r²SCAN predicts that PbRbF<sub>3</sub> in Pmmn has a total magnetic moment of 0.00 μB per formula unit.

HSEsol gives FeBr2 in P-3m1 (remark: in its own antiferromagnetic order) a total magnetic moment of 0.00 μB per formula unit.

r²SCAN predicts that Sn<sub>4</sub>AlCu<sub>3</sub>Ir<sub>2</sub>Hf<sub>5</sub> in Imm2 has a total magnetic moment of 0.00 μB per formula unit.

WC predicts that GaCo<sub>4</sub>Fe<sub>3</sub> in P4/mmm has a total magnetic moment of 14.16 μB per formula unit.

r²SCAN predicts that Bi<sub>2</sub>Mn<sub>3</sub>Ba<sub>2</sub>O<sub>2</sub> in I4/mmm has a total magnetic moment of 0.00 μB per formula unit.

r²SCAN gives MnTlTe<sub>2</sub> in R3m a total magnetic moment of 4.06 μB per formula unit.

TM gives Pb3NiN2O in P4/mmm (remark: another spin order may be lower) a total magnetic moment of 0.94 μB per formula unit.

r2SCAN+U predicts that Mn<sub>4</sub>Sr<sub>7</sub>O<sub>15</sub> in P2<sub>1</sub>/c has a total magnetic moment of 0.00 μB per formula unit.

r²SCAN predicts that Ga<sub>2</sub>Zr in Cmmm has a total magnetic moment of 0.00 μB per formula unit.

r²SCAN predicts that Ta<sub>2</sub>HfMgN<sub>4</sub> in Pmma has a total magnetic moment of 0.00 μB per formula unit.

r²SCAN gives h-BN-type ZnO in P6<sub>3</sub>/mmc a total magnetic moment of 0.00 μB per formula unit.

r2SCAN+U+rVV10 predicts that VO<sub>7</sub>N<sub>2</sub> in I4/mcm has a total magnetic moment of 0.00 μB per formula unit.

LDA+U gives Mn<sub>2</sub>La<sub>2</sub>O<sub>7</sub> in Fd-3m a total magnetic moment of 6.00 μB per formula unit.

LAK gives NiPdMn2 in I4/mmm (remark: not the ground state) a total magnetic moment of 9.05 μB per formula unit.

rev-vdW-DF2 gives Zr<sub>2</sub>V<sub>2</sub>S<sub>5</sub>Se<sub>3</sub> in Pm (remark: another spin order may be lower) a total magnetic moment of 2.06 μB per formula unit.

r²SCAN predicts that Na2La2Ti3O10 in I4/mmm has a total magnetic moment of 0.00 μB per formula unit.

GGA-PBE predicts that Be2SiC2 in P63mc has a total magnetic moment of 0.00 μB per formula unit.

TASK gives Ca3HfMn2O9 in P-3m1 a total magnetic moment of 0.00 μB per formula unit.

r2SCAN+U gives Li8CoO6 in P63cm a total magnetic moment of 5.00 μB per formula unit.

r²SCAN predicts that chalcopyrite ZnSiAs<sub>2</sub> has a total magnetic moment of 0.00 μB per formula unit.

MS2 gives NbTiPb<sub>2</sub>O<sub>6</sub> in P4/mmm (remark: another spin order may be lower) a total magnetic moment of 0.66 μB per formula unit.

r2SCAN+rVV10 gives HfRbON in R3m a total magnetic moment of 0.00 μB per formula unit.

r²SCAN gives CoMnO3 in C2/m a total magnetic moment of 0.00 μB per formula unit.

r²SCAN predicts that Ni3Sn in P63/mmc has a total magnetic moment of 0.00 μB per formula unit.